First-principles data

Compound & Space group & Method & Result \\
\hline
orthorhombic GeSbTe & Pnna & rev-vdW-DF2 & unit cell volume 801.5 Å³; number of atoms in the cell 24 \\
SrMg3Ag2 & P6/mmm & rev-vdW-DF2 & unit-cell volume (Z = 1) 143.3 Å³ \\
orthorhombic RuCrV$_4$ & Cmmm & DFT-r2SCAN & unit cell volume (12 atoms) 154.2 Å³ \\
orthorhombic RhPrGe & Pnma & DFT-r2SCAN & unit-cell volume (12 atoms) 244.0 Å³; volume per atom 20.33 Å³ \\
tetragonal Hf$_4$SiP & I422 & DFT-PBEsol & volume of the unit cell 211.8 Å³; number of atoms in the cell 12 \\
hexagonal dicobalt silicide & P6$_3$/mmc & PET-OMat-S (machine-learned potential) & volume of the conventional unit cell (6 atoms) 64.19 Å³; volume per atom 10.70 Å³ \\
trigonal PtHfS$_3$Se & P3m1 & rVV10 & cell volume V (Z = 1) 132.0 Å³; volume per atom 22.01 Å³ \\
hcp silicon & - & DFT (LDA) & cell volume (2 atoms) 27.87 Å³; volume per atom 13.94 Å³ \\
cubic Ca$_3$AsN & Pm$\bar{3}$m & DFT-r2SCAN & conventional cell volume 106.4 Å³; number of atoms in the cell 5 \\
orthorhombic GaTaHf & Fmmm & DFT-PBEsol & unit cell volume (24 atoms) 423.1 Å³; volume per atom 17.63 Å³ \\
CoPtNi2 & Pmmm & EAM (force field) & unit-cell volume (4 atoms) 46.49 Å³; volume per atom 11.62 Å³ \\
Zn4MnSe4Te & I-4 & r²SCAN+rVV10 & unit cell volume (Z = 2) 480.0 Å³; volume per atom 24.00 Å³ \\
trigonal Zn$_2$CdY$_2$Si & P3m1 & DFT-r2SCAN & cell volume 125.2 Å³; number of atoms in the cell 6 \\
CaGaAlSe4 & Cmcm & DFT-HSE06 & volume of the unit cell (28 atoms) 742.6 Å³ \\
orthorhombic SnCd$_2$GeAs$_4$ & Fmm2 & DFT-PBEsol & volume of the unit cell 850.4 Å³; number of formula units Z 4 \\
tetragonal AlAgSiSe$_4$ & I$\bar{4}$ & DFT (LDA) & cell volume V 319.9 Å³; number of formula units Z 2 \\